{"formula": "TiTaFe6(01-12) surface", "sg": "R-3m, rhombohedral", "xc": "r2SCAN", "surface energy per unit area [J m-2]": 2.69}
{"formula": "Zn3MoN4", "sg": "Pmn21", "case": "(010) surface", "xc": "r2SCAN+rVV10", "surface energy per unit area [J m-2]": 1.18}
{"formula": "Mn3Co4Ge(110) surface", "sg": "Im-3m, cubic", "xc": "r2SCAN", "surface energy per unit area [J m-2]": 2.23}
{"formula": "Zn2AlO2N", "sg": "Cmc21", "case": "(100) surface, ending in ZnO over AlN", "xc": "r2SCAN", "surface energy per unit area [J m-2]": 0.97}
{"formula": "chromium diarsenide(010) surface", "sg": "Cmc21, orthorhombic", "case": "22.7 Å thick film", "xc": "r2SCAN", "surface energy per unit area [J m-2]": 0.91}
{"formula": "trifluoroamine oxide(31-1) surface", "sg": "Cc, monoclinic", "xc": "r2SCAN+rVV10", "surface energy per unit area [J m-2]": 0.10}
{"formula": "YTcRu(130) surface", "sg": "Ima2, orthorhombic", "xc": "r2SCAN", "surface energy per unit area [J m-2]": 2.01}
{"formula": "Ca2Zn2SiGe(11-20) surface", "sg": "P-6m2, hexagonal", "case": "6.3 Å thick film", "xc": "HSEsol", "remark": "doubtful: it includes the strain energy of another functional's geometry", "surface energy per unit area [J m-2]": 1.29}
{"formula": "LaSc3O5(132) surface", "sg": "Cmcm, orthorhombic", "xc": "r2SCAN", "surface energy per unit area [J m-2]": 0.99}
{"formula": "HfTaGe(100) surface", "sg": "I4/mmm, tetragonal", "case": "7.7 Å thick film", "xc": "r2SCAN", "surface energy per unit area [J m-2]": 2.49}
{"formula": "Mg3Zn2In5N5S5(210) surface", "sg": "Pmc21, orthorhombic", "xc": "r2SCAN", "surface energy per unit area [J m-2]": 0.90}
{"formula": "K4PbO4(110) surface", "sg": "P-1, triclinic", "xc": "r2SCAN", "surface energy per unit area [J m-2]": 0.39}
{"formula": "Ba5Ru2O10(0001) surface", "sg": "P63/mmc, hexagonal", "xc": "r2SCAN", "surface energy per unit area [J m-2]": 0.77}
{"formula": "Y5Nb2O12(11-2) surface", "sg": "C2/m, monoclinic", "case": "terminated by O over NbO4, O and 2 Y", "xc": "r2SCAN", "surface energy per unit area [J m-2]": 0.90}
{"formula": "CsCuZrS3", "sg": "Cmcm", "case": "(130) surface", "xc": "r2SCAN", "surface energy per unit area [J m-2]": 0.38}
{"formula": "Pt2SeS(103) surface", "sg": "P-4m2, tetragonal", "xc": "r2SCAN", "remark": "may be polar", "surface energy per unit area [J m-2]": 1.05}